First-principles data

Sn2VO3(BO3) (P-1) | r²SCAN+rVV10 (remark: the magnetic order is undecided) | largest atomic moment 1.60 μB | magnetisation 0.20 T | lead of parallel spins over the best other order 0.0 meV per magnetic atom
amorphous Ti91Ta9 oxide | r²SCAN+rVV10 (remark: a learned potential made the glass) | electronic dielectric constant 5.62 | static dielectric constant 32.8
Sc3Ag3Au2 (P-62m) | r²SCAN | volume 20 Å³/atom
ordered Ti2CTe0.5Se0.5 (P-6m2) | GGA-PBEsol | bulk modulus 164 GPa